Calculated properties

Calculations on Ba3CaNp2O9 [C2] with r2SCAN+U yield an average Bader volume of Ba of 24.3 Å^3, an average Bader volume of Ca of 11.3 Å^3, an average Bader volume of Np of 14.7 Å^3 and an average Bader volume of O of 14.9 Å^3.
With DFT (r2SCAN), we obtain for YFe2Ge2 [I4/mmm] an enthalpy of formation of -0.47 eV per atom.
With DFT (r2SCAN), we obtain for YbAu [Pnma] a CIE L* of 82, a CIELAB a* of 1, a CIELAB b* (+ yellow, − blue) of 12 and a CIELAB chroma C* of 12.
With DFT (r2SCAN), we obtain for Zr3NbRu4 [Pmmm] an average Zr Bader charge of 1.55 e, an average Nb Bader charge of 1.10 e and an average Ru Bader charge of -1.44 e.
With r2SCAN+U, we obtain for Ba2FeNbO6 [Fm-3m] a Ba phonon band center of 114 cm⁻¹, a Fe phonon band center of 222 cm⁻¹, a Nb phonon band center of 250 cm⁻¹ and an O phonon band center of 381 cm⁻¹.
With r2SCAN+rVV10, we obtain for NbNiSe5 [Cmcm] an unscreened Drude plasma frequency ħω_p of 3.04 eV, a minimum unscreened ħω_p over polarizations of 0.77 eV, a position of the lowest plasmon resonance of 20.62 eV, a solar absorptance of an opaque sample of 52 %, a luminous transmittance of a 10 nm thick film of 38 % and a width of the photon-energy range with hyperbolic dispersion of 0.61 eV.
Calculations on CaFe2O4-type BaHo2O4 with hybrid DFT (HSE06) yield an optical dielectric constant of 3.83, a refr. index of 1.96, a linear birefringence of 0.027, a sub-bandgap reflectance of 0.105 and an electronic dipole polarizability of 12.4 Å³ per formula unit.
Calculations on the oxygen vacancy (V(O)) in ordered Hf0.5Zr0.5O2 [P-4m2] (site 2g at 0 0.5 0.2) with r2SCAN with HSE06 band edges (remark: further charges may be stable) yield a luminescence band width at 300 K for capture of a hole by the defect with charge 0 of 0.65 eV.